Calculated properties

self-consistent phonons (a learned potential corrected by r2SCAN, on DFT's structure as the potential relaxed it when warm) predicts that tetragonal Li3HgCd2Sb3 [I-4m2, #119] (temperature: 600) has a lowest static frequency in the superlattice at 600 K by SCPH in a potential corrected to r2SCAN of 15 cm⁻¹, a static frequency of the softest mode that doubles the cell at 600 K by SCPH in a potential corrected to r2SCAN of 23 cm⁻¹, a static frequency of the lowest optical mode at Γ at 600 K by SCPH in a potential corrected to r2SCAN of 29 cm⁻¹, a static frequency of the lowest optical mode at Γ, if it's polar, at 600 K by SCPH in a potential corrected to r2SCAN of 29 cm⁻¹, an anharmonicity σ at 600 K by SCPH in a potential corrected to r2SCAN of 0.47 and a volume at 600 K by SCPH in a potential corrected to r2SCAN of 25.83 Å³ per atom.